Ta3Nb4In (P4/mmm) / DFT-r2SCAN / In 5p orbital occupancy per atom: 2.4 / occupied In 5p band centre relative to E_F: -2.70 eV
SnWTa₁₄ (Cmmm, orthorhombic) / DFT-r2SCAN / Sn 5p orbital occupancy per atom: 3.0 / occupied Sn 5p band centre relative to E_F: -3.74 eV
Hf6BBi2 (P-62m) / DFT-r2SCAN / Hf 5d orbital occupancy per atom: 3.1 / occupied Hf 5d band centre relative to E_F: -2.12 eV / B 2p orbital occupancy per atom: 2.6 / occupied B 2p band centre relative to E_F: -2.96 eV / Bi 6s orbital occupancy per atom: 1.5 / occupied Bi 6s band centre relative to E_F: -12.33 eV
Pt₅Ni₇ (C2/m, monoclinic) / DFT-r2SCAN / Ni 3d orbital occupancy per atom: 8.7 / occupied Ni 3d band centre relative to E_F: -2.17 eV / Pt 5d orbital occupancy per atom: 9.0 / occupied Pt 5d band centre relative to E_F: -3.78 eV
GaRu₄Zr₂Sc (R3̄m, rhombohedral) / DFT-r2SCAN / Sc 3d orbital occupancy per atom: 1.8 / occupied Sc 3d band centre relative to E_F: -2.09 eV / Zr 4d orbital occupancy per atom: 2.9 / occupied Zr 4d band centre relative to E_F: -2.54 eV / Ru 4d orbital occupancy per atom: 7.5 / occupied Ru 4d band centre relative to E_F: -2.08 eV
Hf₂CeN₄ (Cmcm, orthorhombic) / DFT-r2SCAN / Ce 5d orbital occupancy per atom: 1.6 / occupied Ce 5d band centre relative to E_F: -3.04 eV / Ce 4f orbital occupancy per atom: 0.9 / occupied Ce 4f band centre relative to E_F: -1.62 eV / Hf 5d orbital occupancy per atom: 1.9 / occupied Hf 5d band centre relative to E_F: -3.25 eV
Bi₃CuPd₁₂ (P4/mmm, tetragonal) / DFT-r2SCAN / Pd 4d orbital occupancy per atom: 9.4 / occupied Pd 4d band centre relative to E_F: -2.65 eV / Cu 3d orbital occupancy per atom: 9.8 / occupied Cu 3d band centre relative to E_F: -1.83 eV / Bi 6s orbital occupancy per atom: 1.7 / occupied Bi 6s band centre relative to E_F: -11.30 eV
βII-ZnLi₂SiO₄ / DFT-r2SCAN / Zn 3d orbital occupancy per atom: 9.9 / VBM-referenced center of mass of the occupied Zn 3d partial DOS: -3.83 eV / Si 3p orbital occupancy per atom: 0.9 / VBM-referenced center of mass of the occupied Si 3p partial DOS: -3.79 eV / O 2p orbital occupancy per atom: 5.3 / VBM-referenced center of mass of the occupied O 2p partial DOS: -2.19 eV
MnMgBi₂S₄Cl₂ (C2/m, monoclinic) / DFT-r2SCAN / Bi 6s orbital occupancy per atom: 1.9 / VBM-referenced center of mass of the occupied Bi 6s partial DOS: -10.61 eV / Bi 6p orbital occupancy per atom: 2.2 / Mn 3d orbital occupancy per atom: 5.3 / VBM-referenced center of mass of the occupied Mn 3d partial DOS: -2.76 eV / S 3p orbital occupancy per atom: 4.8
C₁₈H₂₈Cl₄N₄O₁₀S₂Zn (P1̄, triclinic) / r2SCAN+rVV10 / Cl 3p orbital occupancy per atom: 5.0 / VBM-referenced center of mass of the occupied Cl 3p partial DOS: -2.99 eV
Pu₃CrCs₂O₁₂ (C2/m, monoclinic) / r2SCAN+U / Cs 5p orbital occupancy per atom: 5.9 / VBM-referenced center of mass of the occupied Cs 5p partial DOS: -7.08 eV / Cr 3d orbital occupancy per atom: 4.0 / VBM-referenced center of mass of the occupied Cr 3d partial DOS: -2.49 eV / Pu 6d orbital occupancy per atom: 1.6 / VBM-referenced center of mass of the occupied Pu 6d partial DOS: -3.87 eV
Au₆AgY (C2/m, monoclinic) / DFT-r2SCAN / Y 4d orbital occupancy per atom: 2.2 / occupied Y 4d band centre relative to E_F: -3.43 eV / Ag 4d orbital occupancy per atom: 9.9 / occupied Ag 4d band centre relative to E_F: -4.51 eV / Au 5d orbital occupancy per atom: 9.7 / occupied Au 5d band centre relative to E_F: -4.48 eV
RhPdRbF₆ (Imma, orthorhombic) / DFT-r2SCAN / Rb 4p orbital occupancy per atom: 6.0 / VBM-referenced center of mass of the occupied Rb 4p partial DOS: -9.75 eV / Pd 4d orbital occupancy per atom: 8.3 / VBM-referenced center of mass of the occupied Pd 4d partial DOS: -1.95 eV / Rh 4d orbital occupancy per atom: 7.1 / VBM-referenced center of mass of the occupied Rh 4d partial DOS: -2.20 eV
SnIn₂Rh₂ (P4/mbm, tetragonal) / DFT-r2SCAN / Rh 4d orbital occupancy per atom: 8.5 / occupied Rh 4d band centre relative to E_F: -2.49 eV / In 5s orbital occupancy per atom: 1.0 / occupied In 5s band centre relative to E_F: -6.36 eV / In 5p orbital occupancy per atom: 2.0 / occupied In 5p band centre relative to E_F: -3.82 eV
In₂ScBiS₆ (P2₁/m, monoclinic) / r2SCAN+rVV10 / Bi 6s orbital occupancy per atom: 1.9 / VBM-referenced center of mass of the occupied Bi 6s partial DOS: -9.86 eV / Bi 6p orbital occupancy per atom: 2.1 / Sc 3d orbital occupancy per atom: 1.6 / In 5s orbital occupancy per atom: 0.9 / VBM-referenced center of mass of the occupied In 5s partial DOS: -6.01 eV
Ti₂GaS₄ (Fd3̄m, cubic) / DFT-r2SCAN / Ga 4s orbital occupancy per atom: 1.0 / occupied Ga 4s band centre relative to E_F: -9.41 eV / Ga 4p orbital occupancy per atom: 1.6 / Ti 3d orbital occupancy per atom: 2.8 / occupied Ti 3d band centre relative to E_F: -2.66 eV / S 3p orbital occupancy per atom: 4.7
Pt₂LaSb₂ (P4/nmm, tetragonal) / DFT-r2SCAN / La 5d orbital occupancy per atom: 2.1 / occupied La 5d band centre relative to E_F: -2.71 eV / La 4f orbital occupancy per atom: 0.2 / occupied La 4f band centre relative to E_F: -1.84 eV / Pt 5d orbital occupancy per atom: 9.1 / occupied Pt 5d band centre relative to E_F: -3.78 eV
C₁₂H₁₆Cl₂CuN₄O₈ (P1̄, triclinic) / r2SCAN+rVV10 / C 2p orbital occupancy per atom: 2.8 / VBM-referenced center of mass of the occupied C 2p partial DOS: -5.40 eV / O 2p orbital occupancy per atom: 4.7 / VBM-referenced center of mass of the occupied O 2p partial DOS: -4.10 eV / Cl 3p orbital occupancy per atom: 1.4 / VBM-referenced center of mass of the occupied Cl 3p partial DOS: -8.62 eV
Cd₂MgLa (Fm3̄m, cubic) / DFT-r2SCAN / La 5d orbital occupancy per atom: 3.3 / occupied La 5d band centre relative to E_F: -1.87 eV / La 4f orbital occupancy per atom: 0.2 / occupied La 4f band centre relative to E_F: -1.08 eV / Cd 4d orbital occupancy per atom: 9.9 / occupied Cd 4d band centre relative to E_F: -9.18 eV
AgPdSr₄ (C2/c, monoclinic) / DFT-r2SCAN / Pd 4d orbital occupancy per atom: 9.7 / occupied Pd 4d band centre relative to E_F: -2.83 eV / Ag 4d orbital occupancy per atom: 9.9 / occupied Ag 4d band centre relative to E_F: -4.98 eV
PbRb₂Te₂ (P2₁/c, monoclinic) / r2SCAN+rVV10 / Rb 4p orbital occupancy per atom: 6.0 / VBM-referenced center of mass of the occupied Rb 4p partial DOS: -11.56 eV / Pb 6s orbital occupancy per atom: 1.9 / VBM-referenced center of mass of the occupied Pb 6s partial DOS: -7.83 eV / Pb 6p orbital occupancy per atom: 2.0 / Te 5s orbital occupancy per atom: 1.8
NpHAt₂ (R3m, rhombohedral) / r2SCAN+rVV10 / At 6p orbital occupancy per atom: 5.1 / VBM-referenced center of mass of the occupied At 6p partial DOS: -2.53 eV
Mn₁₂Tb₂P₇ (P6̄, hexagonal) / DFT-r2SCAN / Tb 5d orbital occupancy per atom: 2.5 / occupied Tb 5d band centre relative to E_F: -3.33 eV / Mn 3d orbital occupancy per atom: 5.8 / occupied Mn 3d band centre relative to E_F: -2.78 eV / P 3p orbital occupancy per atom: 4.0 / occupied P 3p band centre relative to E_F: -4.77 eV
SrLiPO₄ (P6₁, hexagonal) / DFT-r2SCAN / P 3p orbital occupancy per atom: 1.1 / VBM-referenced center of mass of the occupied P 3p partial DOS: -4.50 eV / O 2p orbital occupancy per atom: 5.2 / VBM-referenced center of mass of the occupied O 2p partial DOS: -2.18 eV